DFT results

Q: What does PET-OMAD, anharmonic (SCPH), at 300 K, on a structure that the potential relaxed and DFT didn't give for KSr3Hf2Nb2O12 (P-4m2) (temperature: 300)?
A: The MLIP-based SCPH volume V at room temperature is 13.37 Å³ per atom.